DFT results

formula	space group	system	functional	result
α-Bi₂Mo₃O₁₂	-	(001) face, O-terminated, with Bi (out of BiO), O (out of BiO), O, MoO₂ and O beneath	r2SCAN	out-of-plane displacement of outer oxygen atoms (positive away from the slab centre) -0.11 Å
MnO₈Sb₂Sn	Cmmm	(010) face, terminated by 2 O, with MnSnSb₂O₄ beneath	r2SCAN	out-of-plane displacement of outer oxygen atoms (positive away from the slab centre) 0.02 Å
SbSc₄Te₄	C2/m	(101) face, SbSc4Te4-terminated, with SbSc4Te4 beneath	r2SCAN+rVV10	out-of-plane displacement of outer antimony atoms (positive away from the slab centre) 0.17 Å
ClO₃RbU	P2₁/m	(100) face, Rb-terminated, with O beneath	r2SCAN	out-of-plane displacement of outer rubidium atoms (positive away from the slab centre) -0.38 Å
PdSe₆Ta₂	C2/m	(401̄) face, Se-terminated, with Se, Ta, Se and Pd beneath	r2SCAN+rVV10	out-of-plane displacement of outer selenium atoms (positive away from the slab centre) -0.75 Å
BaGa2Se4	Cccm	(010) surface, ending in half a plane of Ba over Se	r2SCAN+rVV10	out-of-plane displacement of outer barium atoms (positive away from the slab centre) -0.51 Å
CuGaHf	P6₃/mmc	(0001) face, terminated by a half-occupied layer of Hf, with CuGa beneath	r2SCAN	out-of-plane displacement of outer hafnium atoms (positive away from the slab centre) -0.32 Å
Al4CO4	Cmc21	(110) surface, ending in Al over Al and CO2	r2SCAN	out-of-plane displacement of outer aluminum atoms (positive away from the slab centre) -0.38 Å
GdAg2In	Fm-3m	(110) surface, ending in GdAg2In over GdAg2In	r2SCAN	out-of-plane displacement of outer gadolinium atoms (positive away from the slab centre) 0.01 Å; out-of-plane displacement of outer silver atoms (positive away from the slab centre) 0.09 Å; out-of-plane displacement of outer indium atoms (positive away from the slab centre) -0.09 Å
Ba₃O₆W	R3̄	(213̄4) face, Ba-terminated, with Ba₂O₆ beneath	r2SCAN	out-of-plane displacement of outer barium atoms (positive away from the slab centre) -0.09 Å
WC-type MoN	P6̄m2	(0001) face, terminated by a half-occupied layer of N, with Mo beneath	r2SCAN	out-of-plane displacement of outer nitrogen atoms (positive away from the slab centre) -0.29 Å
Nb₄SiTe₄	Pbam	(010) face, Te-terminated, with Te and Nb beneath	r2SCAN+rVV10	out-of-plane displacement of outer tellurium atoms (positive away from the slab centre) -0.01 Å
Sr3Ga3Al	C2/m	(010) surface, ending in Sr3Ga3Al over Sr3Ga3Al	r2SCAN	out-of-plane displacement of outer aluminum atoms (positive away from the slab centre) -0.20 Å
wurtzite BeTe	-	(112̄0) face, BeTe-terminated, with BeTe beneath	r2SCAN	out-of-plane displacement of outer beryllium atoms (positive away from the slab centre) -0.48 Å; out-of-plane displacement of outer tellurium atoms (positive away from the slab centre) 0.12 Å
As₂O₆Sr	P6₃/mcm	(101̄0) face, terminated by 2 O, with As beneath	r2SCAN	out-of-plane displacement of outer oxygen atoms (positive away from the slab centre) 0.34 Å
FSb₃Sr₅	I4/mcm	(112) face, terminated by a half-occupied layer of Sr₂F₂, with Sr beneath	r2SCAN+rVV10	out-of-plane displacement of outer strontium atoms (positive away from the slab centre) -0.35 Å; out-of-plane displacement of outer fluorine atoms (positive away from the slab centre) -0.22 Å
B2 TeTh	-	(100) face, terminated by a half-occupied layer of Te, with Th beneath	r2SCAN+rVV10	out-of-plane displacement of outer tellurium atoms (positive away from the slab centre) -0.08 Å
monoclinic GdNbO₄	-	(110) face, GdO-terminated, with O beneath	r2SCAN	out-of-plane displacement of outer oxygen atoms (positive away from the slab centre) 0.16 Å; out-of-plane displacement of outer gadolinium atoms (positive away from the slab centre) -0.30 Å
Ga₂MgRu₂	P4/mbm	(210) face, terminated by a half-occupied layer of Mg, with Ga beneath	r2SCAN	out-of-plane displacement of outer magnesium atoms (positive away from the slab centre) -0.09 Å
Co₃FeGa₂	P3̄m1	(101̄0) face, FeCo₂Ga-terminated, with Co₂Ga₂ beneath	r2SCAN	out-of-plane displacement of outer iron atoms (positive away from the slab centre) -0.11 Å; out-of-plane displacement of outer cobalt atoms (positive away from the slab centre) -0.12 Å; out-of-plane displacement of outer gallium atoms (positive away from the slab centre) 0.03 Å
CoInMn₂	Imm2	(010) face, CoInMn2-terminated, with CoInMn2 beneath	r2SCAN	out-of-plane displacement of outer indium atoms (positive away from the slab centre) 0.30 Å; out-of-plane displacement of outer cobalt atoms (positive away from the slab centre) -0.39 Å
Ga₄La₃Pt₄	Immm	(011) face, LaGa-terminated, with Pt beneath	r2SCAN	out-of-plane displacement of outer gallium atoms (positive away from the slab centre) -0.17 Å; out-of-plane displacement of outer lanthanum atoms (positive away from the slab centre) -0.11 Å
Cu₂S₃Ti	C2/m	(201̄) face, S-terminated, with S and Ti beneath	r2SCAN	out-of-plane displacement of outer sulfur atoms (positive away from the slab centre) -0.03 Å
Co₄Ga₃Ge	P4/mmm	(100) face, terminated by a half-occupied layer of Co, with Ga₃Ge beneath	r2SCAN	out-of-plane displacement of outer cobalt atoms (positive away from the slab centre) -0.21 Å
C₂FeN₇Sr₆	P2₁2₁2	(010) face, terminated by a half-occupied layer of N, with C, N, Sr, Sr, SrN, FeN, SrN, Sr, Sr, N, C, 2 N and C beneath	r2SCAN	out-of-plane displacement of outer nitrogen atoms (positive away from the slab centre) -0.60 Å
Ag₂MnO₈SrV₂	C2/c	(001) face, terminated by a half-occupied layer of SrO₂, with V, O, AgO, O, Mn, O, AgO, O, V, SrO₂ and V beneath	r2SCAN+U	out-of-plane displacement of outer oxygen atoms (positive away from the slab centre) 0.03 Å; out-of-plane displacement of outer strontium atoms (positive away from the slab centre) -0.32 Å
BaIn₃Rh	Cmmm	(010) face, Ba-terminated, with 2 In beneath	r2SCAN	out-of-plane displacement of outer barium atoms (positive away from the slab centre) -0.22 Å
Sn5TeSe4	I4	(100) surface, ending in half a plane of SnTe over SnSe	r2SCAN+rVV10	out-of-plane displacement of outer tin atoms (positive away from the slab centre) -0.27 Å; out-of-plane displacement of outer tellurium atoms (positive away from the slab centre) 0.01 Å
HfAl4C4	P-3m1	(10-10) surface, ending in HfAl2C2 over Al4C4	r2SCAN	out-of-plane displacement of outer hafnium atoms (positive away from the slab centre) -0.30 Å
GeZr₃	P4₂/n	(001) face, terminated by Zr (out of ZrGe), with Ge (out of ZrGe), Zr, Zr, Zr, Zr, ZrGe, ZrGe and Zr beneath	r2SCAN	out-of-plane displacement of outer zirconium atoms (positive away from the slab centre) -0.28 Å
tetragonal CdP₂	-	(103) face, P-terminated, with Cd beneath	r2SCAN	out-of-plane displacement of outer phosphorus atoms (positive away from the slab centre) 0.27 Å
Nb₂S₉	P1̄	(11̄0) face, S-terminated, with S and 2 S beneath	r2SCAN+rVV10	out-of-plane displacement of outer sulfur atoms (positive away from the slab centre) 0.01 Å